First-principles data

crystal & space group & functional & result \\
\hline
Ce2AgP2N & C2/m & r2SCAN meta-GGA & cell volume 480.2 Å³; number of formula units Z 4 \\
monoclinic strontium aluminosilicate & C2/c & r2SCAN+rVV10 & cell volume 1395 Å³; number of atoms in the cell 104 \\
Zn4As & Pm-3m & vdW-DF-cx & cell volume (Z = 1) 114.0 Å³ \\
TaPtGa & F-43m & vdW-DF-C09 & cell volume 216.8 Å³; number of atoms in the cell 12 \\
LiO & P42/mnm & r2SCAN+D3(BJ)-ATM & cell volume 75.36 Å³; number of atoms in the cell 8 \\
In3GaSeS3 & P21/m & r2SCAN+rVV10 & cell volume 380.2 Å³; number of formula units Z 2 \\
NiPt5Cu4Ga2 & C2/m & r2SCAN+SOC & cell volume 321.1 Å³; number of formula units Z 2 \\
CaTi5Ag & R3m & r2SCAN meta-GGA & cell volume (hexagonal axes, Z = 3) 412.6 Å³; volume per atom 19.65 Å³ \\
TaWRu6 & P4/mmm & HISS+SOC & cell volume (8 atoms) 111.7 Å³ \\
Ba2CaTaS6 & C2/m & HSE06 hybrid DFT & cell volume (Z = 2) 512.2 Å³ \\
Ni3FeS4 & I-42m & DFT (PBEsol) & cell volume 242.3 Å³; number of atoms in the cell 16 \\
InB4P4Sb & I-4 & vdW-DF-cx & cell volume (20 atoms) 305.9 Å³ \\